Calculated properties

According to PET-OMat-S (machine-learned potential), yttrium molybdenum oxide (YMoO3) [Pnma] (remark: not the ground state) has a unit cell volume (Z = 4) of 256.1 Å³ and a volume per atom of 12.81 Å³.
At the rVV10 level, GaTl3O4Cl4 [Fmm2] shows a conventional cell volume of 976.9 Å³ and a number of atoms in the cell of 48.
At the r2SCAN level, indium sulfide (In3S5) [P-1] shows a unit cell volume of 360.6 Å³ and a number of formula units Z of 2.
At the AM05 level, MgZn3Se4 [P3m1] shows a conventional cell volume of 187.1 Å³ and a number of formula units Z of 1.